First-principles data

Li4Pr3Ge4 in Immm; r2SCAN; mean interband ε2 from 800 to 2500 nm: 16
Au$_7$Ag$_2$Pd$_2$ in Immm, #71; r2SCAN; mean interband ε2 from 800 to 2500 nm: 32
Cu$_5$Pt$_5$Y$_2$ in Pmmm, #47; r2SCAN; mean interband ε2 from 800 to 2500 nm: 48
PtSmP in P-6m2, #187; r2SCAN; mean interband ε2 from 800 to 2500 nm: 14